DFT results

According to r2SCAN+rVV10, Ac2MgSb4 (Pm) has a unit cell volume of 229.8 Å³ and a number of atoms in the cell of 7.
According to DFT (PBEsol), monoclinic FePt₂Pd₂Ni₃ (P2/m) has a volume of the unit cell of 103.9 Å³ and a number of formula units Z of 1.
According to r2SCAN+U, tetragonal WMo₂O₆ (P4₂/mnm) has a cell volume (18 atoms) of 213.7 Å³.
At the DFT (PBEsol) level, monoclinic Hf₄Ti₂C₃N₃ (Pm) shows a unit cell volume (Z = 1) of 134.1 Å³.